Simulation summary

Ti₄AgSi₄ (C2/m)
functional: r2SCAN
field gradient Vzz (Ag): -2.32 ×10²¹ V/m²
field gradient's asymmetry (Ag): 0.12

WP₂O₇ (P2₁)
functional: r²SCAN+U
field gradient Vzz (W): -22.9 ×10²¹ V/m²
field gradient's asymmetry (W): 0.14

CeTeSe (Immm)
functional: r²SCAN+rVV10
field gradient Vzz (Te): 55.0 ×10²¹ V/m²
field gradient's asymmetry (Te): 0.10
field gradient Vzz (Se): -3.72 ×10²¹ V/m²
field gradient's asymmetry (Se): 0.73

YIn₂AlS₆ (C2/c)
functional: r²SCAN+rVV10
field gradient Vzz (Y): -5.47 ×10²¹ V/m²
field gradient's asymmetry (Y): 0.70
field gradient Vzz (In): -10.2 ×10²¹ V/m²
field gradient's asymmetry (In): 0.44
quadrupole coupling size (In): 191 MHz
highest NQR line (In): 31.4 MHz

Lu6Cu23 (Fm-3m)
functional: r2SCAN
field gradient Vzz (Lu): 7.50 ×10²¹ V/m²
field gradient's asymmetry (Lu): 0.00
quadrupole coupling size (Lu): 633 MHz
highest NQR line (Lu): 136 MHz

MoIr₂Al₈ (Immm)
functional: r2SCAN
field gradient Vzz (Mo): -3.71 ×10²¹ V/m²
quadrupole coupling size (Mo): 1.97 MHz
highest NQR line (Mo): 0.577 MHz

calcium pyroniobate (C2/m)
functional: r2SCAN
field gradient Vzz (Ca): -1.55 ×10²¹ V/m²
field gradient's asymmetry (Ca): 0.79
quadrupole coupling size (Ca): 1.53 MHz
highest NQR line (Ca): 0.305 MHz
field gradient Vzz (Nb): 6.30 ×10²¹ V/m²
field gradient's asymmetry (Nb): 0.47

NaZnMoO₄(OH) (Pnma)
functional: r2SCAN
field gradient Vzz (Na): 1.05 ×10²¹ V/m²
field gradient's asymmetry (Na): 0.99
quadrupole coupling size (Na): 2.64 MHz
highest NQR line (Na): 1.52 MHz
field gradient Vzz (Zn): -11.1 ×10²¹ V/m²
field gradient's asymmetry (Zn): 0.15

NaUI₄Br₂ (C2)
functional: r²SCAN+U
field gradient Vzz (Na): -0.31 ×10²¹ V/m²
field gradient's asymmetry (Na): 0.03
quadrupole coupling size (Na): 0.772 MHz
highest NQR line (Na): 0.386 MHz
field gradient Vzz (Br): 14.4 ×10²¹ V/m²
field gradient's asymmetry (Br): 0.09

Y₂ReO₅ (I4/m)
functional: r2SCAN
field gradient Vzz (Y): 3.52 ×10²¹ V/m²
field gradient's asymmetry (Y): 0.65
field gradient Vzz (Re): 61.5 ×10²¹ V/m²
field gradient's asymmetry (Re): 0.00
quadrupole coupling size (Re): 2885 MHz
highest NQR line (Re): 866 MHz

RbCoOsP2 (I-4m2)
functional: r2SCAN
field gradient Vzz (Rb): -4.50 ×10²¹ V/m²
field gradient's asymmetry (Rb): 0.00
quadrupole coupling size (Rb): 14.5 MHz
highest NQR line (Rb): 7.26 MHz
field gradient's asymmetry (Co): 0.00

ZnAl₁₀O₁₆ (R3m)
functional: r2SCAN
field gradient Vzz (Zn): 2.59 ×10²¹ V/m²
field gradient's asymmetry (Zn): 0.00
quadrupole coupling size (Zn): 7.63 MHz
highest NQR line (Zn): 2.29 MHz

K4ZnAs2 (R-3m)
functional: r²SCAN+rVV10
field gradient Vzz (Zn): -15.6 ×10²¹ V/m²
field gradient's asymmetry (Zn): 0.00
quadrupole coupling size (Zn): 46.1 MHz
highest NQR line (Zn): 13.8 MHz
field gradient Vzz (As): 6.10 ×10²¹ V/m²
field gradient's asymmetry (As): 0.00

BaCu₄Ge₂ (Cmmm)
functional: r2SCAN
field gradient Vzz (Ba): -4.69 ×10²¹ V/m²
field gradient's asymmetry (Ba): 0.35
quadrupole coupling size (Ba): 26.8 MHz
highest NQR line (Ba): 13.7 MHz
field gradient Vzz (Ge): 5.62 ×10²¹ V/m²
field gradient's asymmetry (Ge): 0.62

Mg₃Pd₂Zn₄ (C2/m)
functional: r2SCAN
field gradient Vzz (Pd): -2.10 ×10²¹ V/m²
field gradient's asymmetry (Pd): 0.76
quadrupole coupling size (Pd): 33.5 MHz
highest NQR line (Pd): 9.21 MHz

ZrVMo (Imma)
functional: r2SCAN
field gradient Vzz (Zr): -1.46 ×10²¹ V/m²
field gradient's asymmetry (Zr): 0.79
quadrupole coupling size (Zr): 6.22 MHz
highest NQR line (Zr): 1.70 MHz
field gradient Vzz (V): -1.47 ×10²¹ V/m²
field gradient's asymmetry (V): 0.10

double perovskite Cs₂KAgF₆
functional: r2SCAN
field gradient Vzz (Cs): 0.00 ×10²¹ V/m²
field gradient Vzz (K): 0.017 ×10²¹ V/m²
field gradient's asymmetry (K): 0.00
quadrupole coupling size (K): 0.025 MHz
highest NQR line (K): 0.013 MHz
field gradient Vzz (Ag): 0.00 ×10²¹ V/m²

Mg3Cr2O8 (C2221)
functional: r²SCAN+U
field gradient Vzz (Cr): 7.68 ×10²¹ V/m²
field gradient's asymmetry (Cr): 0.57
quadrupole coupling size (Cr): 27.8 MHz
highest NQR line (Cr): 14.7 MHz

V₂GaGe₂ (Cmce)
functional: r2SCAN
field gradient Vzz (Ga): 13.9 ×10²¹ V/m²
field gradient's asymmetry (Ga): 0.41
quadrupole coupling size (Ga): 57.7 MHz
highest NQR line (Ga): 29.6 MHz

calcium hexaluminate (P6₃/mmc)
functional: r2SCAN
field gradient Vzz (Ca): -0.94 ×10²¹ V/m²
field gradient's asymmetry (Ca): 0.00
quadrupole coupling size (Ca): 0.927 MHz
highest NQR line (Ca): 0.199 MHz

LaY₂Au₆ (Immm)
functional: r2SCAN
field gradient Vzz (La): -4.49 ×10²¹ V/m²
quadrupole coupling size (La): 22.4 MHz
highest NQR line (La): 4.75 MHz
field gradient Vzz (Y): 1.94 ×10²¹ V/m²
field gradient's asymmetry (Y): 0.29

YZrIr₄ (F4̄3m)
functional: r2SCAN
field gradient Vzz (Y): 0.00 ×10²¹ V/m²
field gradient Vzz (Zr): 0.00 ×10²¹ V/m²

TiVGaC (P-3m1)
functional: r2SCAN
field gradient Vzz (Ti): 2.69 ×10²¹ V/m²
field gradient's asymmetry (Ti): 0.00
quadrupole coupling size (Ti): 16.0 MHz
highest NQR line (Ti): 3.44 MHz
field gradient Vzz (V): -0.28 ×10²¹ V/m²
field gradient's asymmetry (V): 0.00

K₂LiMn(CO₃)(PO₄) (P2₁/m)
functional: r²SCAN+U
field gradient Vzz (C): 2.98 ×10²¹ V/m²
field gradient's asymmetry (C): 0.09
field gradient Vzz (P): -1.10 ×10²¹ V/m²
field gradient's asymmetry (P): 0.68

Ba₂Pd₄Ga₃Ge (P4̄m2)
functional: r2SCAN
field gradient Vzz (Ba): 1.71 ×10²¹ V/m²
field gradient's asymmetry (Ba): 0.41
quadrupole coupling size (Ba): 9.74 MHz
highest NQR line (Ba): 5.00 MHz
field gradient Vzz (Ge): -7.17 ×10²¹ V/m²
field gradient's asymmetry (Ge): 0.00

FeAu₂CrS₄ (P3̄m1)
functional: r2SCAN
field gradient Vzz (Fe): 7.67 ×10²¹ V/m²
field gradient's asymmetry (Fe): 0.90
field gradient Vzz (Cr): -0.71 ×10²¹ V/m²
quadrupole coupling size (Cr): 2.57 MHz
highest NQR line (Cr): 1.31 MHz

Ca₂Ni₆BP (R3̄m)
functional: r2SCAN
field gradient Vzz (Ca): -1.00 ×10²¹ V/m²
field gradient's asymmetry (Ca): 0.00
quadrupole coupling size (Ca): 0.986 MHz
highest NQR line (Ca): 0.211 MHz
field gradient Vzz (Ni): -1.04 ×10²¹ V/m²
field gradient's asymmetry (Ni): 0.18

MgGaAlS4 (Imma)
functional: r2SCAN
field gradient Vzz (Mg): -0.35 ×10²¹ V/m²
field gradient's asymmetry (Mg): 0.94
quadrupole coupling size (Mg): 1.68 MHz
highest NQR line (Mg): 0.447 MHz
field gradient Vzz (Ga): -2.15 ×10²¹ V/m²
field gradient's asymmetry (Ga): 1

ordered Sr₀.₅Ca₀.₅O (R3̄m)
functional: r2SCAN
field gradient Vzz (Sr): -3.46 ×10²¹ V/m²
field gradient's asymmetry (Sr): 0.00
quadrupole coupling size (Sr): 25.5 MHz
highest NQR line (Sr): 4.25 MHz
field gradient Vzz (Ca): 1.10 ×10²¹ V/m²
field gradient's asymmetry (Ca): 0.00

Y₂RuPt (P4/mmm)
functional: r2SCAN
field gradient Vzz (Y): 2.66 ×10²¹ V/m²
field gradient's asymmetry (Y): 0.00
field gradient Vzz (Ru): 2.66 ×10²¹ V/m²
field gradient's asymmetry (Ru): 0.00
quadrupole coupling size (Ru): 29.6 MHz
highest NQR line (Ru): 8.87 MHz

C₁₂H₉NO₃ (P1̄)
functional: r²SCAN+rVV10
field gradient Vzz (N): -2.60 ×10²¹ V/m²
field gradient's asymmetry (N): 0.13
quadrupole coupling size (N): 1.29 MHz
highest NQR line (N): 1.01 MHz

TlPbBiCl₆ (P3̄1c)
functional: r²SCAN+rVV10
field gradient Vzz (Tl): 2.27 ×10²¹ V/m²
field gradient's asymmetry (Tl): 0.00
field gradient Vzz (Pb): 5.40 ×10²¹ V/m²
field gradient's asymmetry (Pb): 0.00
field gradient Vzz (Bi): 2.31 ×10²¹ V/m²
field gradient's asymmetry (Bi): 0.00